Within r2SCAN+rVV10 shifted to the HSE06 gap, C12H10F3N3O in P-1 is found to have a refractive index at long wavelengths of 1.68, an electronic permittivity of 2.82, a refractive index at 589 nm of 1.71, a birefringence at long wavelengths of 0.194, a birefringence at 589 nm of 0.221 and a Abbe number of 27.